Computed values

## HfTiNi4Al2 (P4/mmm)
r²SCAN results
intensity reflection coefficient at 450 nm: 43 %
intensity reflection coefficient at 550 nm: 49 %
intensity reflection coefficient at 633 nm: 39 %
intensity reflection coefficient at 650 nm: 37 %

## silver(I) fluoride (AgF) (Pmmn, no. 59)
r²SCAN results
intensity reflection coefficient at 450 nm: 14 %
intensity reflection coefficient at 550 nm: 15 %
intensity reflection coefficient at 633 nm: 16 %
intensity reflection coefficient at 650 nm: 16 %

## HfScAs2 (I4_1/amd, no. 141)
r²SCAN results
intensity reflection coefficient at 450 nm: 38 %
intensity reflection coefficient at 550 nm: 36 %
intensity reflection coefficient at 633 nm: 33 %
intensity reflection coefficient at 650 nm: 32 %

## Al2Pd2ZrMg (P-3m1, no. 164)
r²SCAN results
intensity reflection coefficient at 450 nm: 51 %
intensity reflection coefficient at 550 nm: 46 %
intensity reflection coefficient at 633 nm: 48 %
intensity reflection coefficient at 650 nm: 49 %

## AgNbS2 (P63/mmc)
r²SCAN results
intensity reflection coefficient at 450 nm: 31 %
intensity reflection coefficient at 550 nm: 34 %
intensity reflection coefficient at 633 nm: 42 %
intensity reflection coefficient at 650 nm: 43 %

## In2Cu2Pd2ZrHf (P-4m2, no. 115)
r²SCAN results
intensity reflection coefficient at 450 nm: 38 %
intensity reflection coefficient at 550 nm: 40 %
intensity reflection coefficient at 633 nm: 49 %
intensity reflection coefficient at 650 nm: 51 %

## OsPrPO (P4/nmm, no. 129)
r²SCAN results
intensity reflection coefficient at 450 nm: 35 %
intensity reflection coefficient at 550 nm: 43 %
intensity reflection coefficient at 633 nm: 40 %
intensity reflection coefficient at 650 nm: 40 %

## AgCaAs (P-62m, no. 189)
r²SCAN results
intensity reflection coefficient at 450 nm: 47 %
intensity reflection coefficient at 550 nm: 40 %
intensity reflection coefficient at 633 nm: 36 %
intensity reflection coefficient at 650 nm: 36 %

## BiLa4NSe2 (Cmcm, no. 63)
r2SCAN+rVV10 results
intensity reflection coefficient at 450 nm: 32 %
intensity reflection coefficient at 550 nm: 30 %
intensity reflection coefficient at 633 nm: 27 %
intensity reflection coefficient at 650 nm: 27 %

## Ru2TaMg (P4/mmm, no. 123)
r²SCAN results
intensity reflection coefficient at 450 nm: 55 %
intensity reflection coefficient at 550 nm: 51 %
intensity reflection coefficient at 633 nm: 48 %
intensity reflection coefficient at 650 nm: 47 %

## PtIr3Y2Ge4 (P-4m2, no. 115)
r²SCAN results
intensity reflection coefficient at 450 nm: 41 %
intensity reflection coefficient at 550 nm: 46 %
intensity reflection coefficient at 633 nm: 55 %
intensity reflection coefficient at 650 nm: 57 %

## CuPtCa4 (C2/c, no. 15)
r²SCAN results
intensity reflection coefficient at 450 nm: 49 %
intensity reflection coefficient at 550 nm: 69 %
intensity reflection coefficient at 633 nm: 71 %
intensity reflection coefficient at 650 nm: 71 %

## AlRh3 (P6_3/mmc, no. 194)
r²SCAN results
intensity reflection coefficient at 450 nm: 59 %
intensity reflection coefficient at 550 nm: 68 %
intensity reflection coefficient at 633 nm: 70 %
intensity reflection coefficient at 650 nm: 70 %

## In2Sc6BO (Fm-3m, no. 225)
r²SCAN results
intensity reflection coefficient at 450 nm: 59 %
intensity reflection coefficient at 550 nm: 57 %
intensity reflection coefficient at 633 nm: 45 %
intensity reflection coefficient at 650 nm: 45 %

## Ga3Ni2La (P6/mmm, no. 191)
r²SCAN results
intensity reflection coefficient at 450 nm: 44 %
intensity reflection coefficient at 550 nm: 47 %
intensity reflection coefficient at 633 nm: 53 %
intensity reflection coefficient at 650 nm: 55 %

## ZrHfGe (I4/mmm, no. 139)
r²SCAN results
intensity reflection coefficient at 450 nm: 48 %
intensity reflection coefficient at 550 nm: 50 %
intensity reflection coefficient at 633 nm: 52 %
intensity reflection coefficient at 650 nm: 53 %